Simulation summary

formula; symmetry; method; plasma frequency [eV]; rms Fermi velocity [×10⁵ m/s]; resistivity times mean free path [×10⁻¹⁶ Ω m²]; lowest plasma frequency [eV]; highest plasma frequency [eV]; resistivity times mean free path along best axis [×10⁻¹⁶ Ω m²]
AlCu3Ni6; P2_1/m, No. 11; r2SCAN; 4.11; 3.02; 12.0; 3.74; 4.35; 10.1
SrPt2Ge2; I4/mmm; r2SCAN; 4.83; 6.13; 13.4; 3.00; 5.52; 10.1
AlAuTm; Pnma, No. 62; r2SCAN; 3.69; 4.61; 18.2; 2.78; 4.74; 10.8
In2NiZr; Cmcm, No. 63; r2SCAN; 2.69; 3.58; 27.4; 2.28; 3.10; 22.7